Calculated properties

At the r2SCAN meta-GGA level, V4NiGa (#65) shows a λ_dip (reflectance) of 540 nm and a dip reflectivity R_dip of 52 %.

According to r²SCAN+rVV10, LaYAg2Sb4 (#99) has a λ_dip (reflectance) of 600 nm and a dip reflectivity R_dip of 45 %.

According to r2SCAN meta-GGA, YPd2Ag (#225) has a λ_dip (reflectance) of 510 nm and a dip reflectivity R_dip of 32 %.

According to r2SCAN meta-GGA, BaAg2InSn (#44) has a λ_dip (reflectance) of 670 nm and a dip reflectivity R_dip of 47 %.

According to r2SCAN meta-GGA, NaPb2RhO6 (R3) has a λ_dip (reflectance) of 710 nm and a dip reflectivity R_dip of 22 %.

At the r2SCAN meta-GGA level, PdInSn (#216) shows a λ_dip (reflectance) of 680 nm and a dip reflectivity R_dip of 51 %.

According to r²SCAN+rVV10, Ba2Rh2SnSi (P4mm) has a λ_dip (reflectance) of 540 nm and a dip reflectivity R_dip of 36 %.

At the r2SCAN meta-GGA level, Sc4Ni2RhIn (R-3m) shows a λ_dip (reflectance) of 440 nm and a dip reflectivity R_dip of 38 %.

According to r2SCAN meta-GGA, Sc3HfZr2N6 (C2/m) has a λ_dip (reflectance) of 480 nm and a dip reflectivity R_dip of 1 %.

At the r2SCAN meta-GGA level, CaLaCu2 (Fm-3m) shows a λ_dip (reflectance) of 610 nm and a dip reflectivity R_dip of 34 %.

At the r2SCAN meta-GGA level, YAgSi2 (Cmcm) shows a λ_dip (reflectance) of 480 nm and a dip reflectivity R_dip of 49 %.

At the r²SCAN+rVV10 level, Ba4Zn3 (#139) shows a λ_dip (reflectance) of 550 nm and a dip reflectivity R_dip of 52 %.

According to r2SCAN meta-GGA, LaAgAuGe2 (I-4m2) has a λ_dip (reflectance) of 670 nm and a dip reflectivity R_dip of 46 %.

According to r2SCAN meta-GGA, Nb2NiCu (#123) has a λ_dip (reflectance) of 500 nm and a dip reflectivity R_dip of 49 %.

According to r2SCAN meta-GGA, Ba2PdGa3Ge4 (P-4m2) has a λ_dip (reflectance) of 510 nm and a dip reflectivity R_dip of 49 %.

At the r2SCAN meta-GGA level, MgTiAg2 (Fm-3m) shows a λ_dip (reflectance) of 430 nm and a dip reflectivity R_dip of 42 %.